Computed values

Crystal & Space group & Theory & Remark & Result \\
\hline
RhAl4Ge & I41/amd, #141 & r2SCAN meta-GGA & - & volume of the conventional unit cell 419.8 Å³; number of atoms in the cell 24; volume per atom 17.49 Å³ \\
FeNiP6 & C2/m & r2SCAN meta-GGA & - & conventional cell volume (Z = 4) 461.8 Å³; volume per atom 14.43 Å³ \\
C10H10CoN12O2 & P21/c, #14 & r2SCAN+rVV10 & - & unit cell volume (Z = 2) 674.8 Å³ \\
BaTm2O4 & Pnma, #62 & r2SCAN meta-GGA & - & volume of the unit cell (28 atoms) 417.8 Å³; volume per atom 14.92 Å³ \\
Li4SrSb2 & R-3m, #166 & r2SCAN meta-GGA & - & cell volume (hexagonal axes) 488.6 Å³; number of atoms in the cell 21 \\
SbNH3Cl7 & P1, #1 & r2SCAN+D4 & - & cell volume V 246.7 Å³; number of formula units Z 1 \\
ZrTiCo2As2 & P-4m2, #115 & DFT (PBEsol) & - & volume of the unit cell (6 atoms) 90.71 Å³; volume per atom 15.12 Å³ \\
V2PdNi & Cmmm, #65 & HSE06 hybrid DFT & - & volume of the unit cell 100.8 Å³; number of formula units Z 2 \\
LiLuO2 & I41/amd & DFT (PBEsol) & - & volume of the unit cell (Z = 4) 187.8 Å³; volume per atom 11.74 Å³ \\
PS2 & P-3m1 & rev-vdW-DF2 & - & volume of the unit cell (3 atoms) 53.79 Å³; volume per atom 17.93 Å³ \\
SrCuGe & P63/mmc, #194 & DFT (PBEsol) & - & unit cell volume 136.6 Å³; number of formula units Z 2 \\
K2AgF5 & P4/mmm, #123 & HSE12s & doubtful: it relaxed to a cell whose proportions differ from the given one's by over 8% & unit cell volume (Z = 1) 150.6 Å³; volume per atom 18.83 Å³ \\